Q: What does HSE give for N on O's site in Hg2(AsO4)F in C2/c (site 8f at 0.2 0.34 0.68)?
A: The (-1/0) defect level above the top of the valence band is 1.47 eV and the (-1/0) defect level below the bottom of the conduction band is 0.74 eV.

Task: estimate the HSE result for Ba vacancy in BaSiO3 in R-3m (site 6c at 0 0 0.21) (remark: further charges may be stable).
Answer: (-2/+1) defect level above the top of the valence band 0.74 eV and (-2/+1) defect level below the bottom of the conduction band 4.57 eV

Task: estimate the HSE result for interstitial gold in TiO2 glass (arithmetic mean over sites) (remark: this method failed its lab check; a learned potential made the glass; the carrier often lies away from the defect).
Answer: (0/+1) defect level above the top of the valence band 3.56 eV, (0/+1) defect level below the bottom of the conduction band 0.68 eV, (-1/0) defect level above the top of the valence band 3.54 eV, (-1/0) defect level below the bottom of the conduction band 0.71 eV, (-1/+1) defect level above the top of the valence band 3.55 eV and (-1/+1) defect level below the bottom of the conduction band 0.69 eV

Task: estimate the r2SCAN with HSE06 band edges result for interstitial hydrogen in Al2Ca3P4 in C2/c, no. 15.
Answer: (-1/+1) defect level above the top of the valence band 1.15 eV and (-1/+1) defect level below the bottom of the conduction band 0.78 eV

Task: estimate the r2SCAN with HSE06 band edges result for interstitial hydrogen in PdNa2P2O7 in C2/c, no. 15.
Answer: (0/+1) defect level above the top of the valence band 2.37 eV, (0/+1) defect level below the bottom of the conduction band 1.32 eV, (-1/0) defect level above the top of the valence band 2.74 eV and (-1/0) defect level below the bottom of the conduction band 0.96 eV

Q: What does HSE give for interstitial selenium in Ba5Se4S in Immm, no. 71?
A: The (0/+2) defect level above the top of the valence band is 0.42 eV and the (0/+2) defect level below the bottom of the conduction band is 2.42 eV.

Task: estimate the HSE result for a complex of gallium on the aluminum site and an oxygen vacancy in theta-Al2O3.
Answer: (-1/0) defect level above the top of the valence band 6.32 eV, (-1/0) defect level below the bottom of the conduction band 0.25 eV, (-2/-1) defect level above the top of the valence band 6.40 eV and (-2/-1) defect level below the bottom of the conduction band 0.17 eV

Q: What does r²SCAN give for a complex of fluorine on the oxygen site and zinc on the gallium site in monoclinic Ga2O3?
A: The (0/+1) defect level above the top of the valence band is -0.04 eV.

Task: estimate the HSE result for interstitial bismuth in orthorhombic BiB3O6.
Answer: (-1/0) defect level above the top of the valence band 5.15 eV and (-1/0) defect level below the bottom of the conduction band 0.22 eV

Q: What does HSE give for terbium on the strontium site in ScSr3P3 in P21/c, no. 14 (site multiplicity 4, Wyckoff letter e, coordinates 0.31 0.74 0.79) (remark: further charges may be stable; 4f levels left out)?
A: The (0/+1) defect level above the top of the valence band is 2.00 eV and the (0/+1) defect level below the bottom of the conduction band is 0.34 eV.

Task: estimate the HSE result for molybdenum on the zinc site in Mo2ZnO7 in P21, no. 4.
Answer: (0/+1) defect level above the top of the valence band 3.93 eV, (0/+1) defect level below the bottom of the conduction band 0.93 eV, (-1/0) defect level above the top of the valence band 4.24 eV and (-1/0) defect level below the bottom of the conduction band 0.61 eV

Task: estimate the r2SCAN with HSE06 band edges result for nitrogen on the selenium site in Zn8TeSe7 in F-43m, no. 216 (24g (0.5, 0.25, 0.25)).
Answer: (-1/0) defect level above the top of the valence band 0.10 eV and (-1/0) defect level below the bottom of the conduction band 2.02 eV

Q: What does r2SCAN+rVV10 with HSE06 band edges give for an antimony vacancy in CuSrSb in P63/mmc, no. 194 (remark: further charges may be stable)?
A: The (0/+1) defect level above the top of the valence band is 0.37 eV and the (0/+1) defect level below the bottom of the conduction band is 0.03 eV.

Q: What does HSE give for chlorine on the oxygen site in ZrO2 glass (arithmetic mean over sites) (remark: this method failed its lab check; a learned potential made the glass; the carrier often lies away from the defect)?
A: The (0/+1) defect level above the top of the valence band is 4.48 eV, the (0/+1) defect level below the bottom of the conduction band is 0.73 eV, the (-1/0) defect level above the top of the valence band is 4.52 eV, the (-1/0) defect level below the bottom of the conduction band is 0.69 eV, the (-1/+1) defect level above the top of the valence band is 4.50 eV and the (-1/+1) defect level below the bottom of the conduction band is 0.71 eV.

Task: estimate the DD-RSH-CAM result for interstitial oxygen in baddeleyite-type NbON.
Answer: (+3/+4) defect level above the top of the valence band 0.94 eV, (+3/+4) defect level below the bottom of the conduction band 1.89 eV, (+2/+3) defect level above the top of the valence band 0.97 eV and (+2/+3) defect level below the bottom of the conduction band 1.85 eV

Task: estimate the r2SCAN+rVV10 with HSE06 band edges result for S vacancy in GeSb4S7 in P21/m (site 2e at 0.54 0.25 0.32) (remark: further charges may be stable).
Answer: (0/+2) defect level above the top of the valence band 0.93 eV, (0/+2) defect level below the bottom of the conduction band 0.70 eV, (-2/0) defect level above the top of the valence band 0.96 eV and (-2/0) defect level below the bottom of the conduction band 0.67 eV